Calculated properties

* tetragonal Sn₃ZnNi₁₂ [P4/mmm]: r²SCAN + SOC spin magnetisation 0.14 T
* rhombohedral RuTi₄ [R3̄m]: DFT-r2SCAN states at the Fermi level 0.86 per eV per atom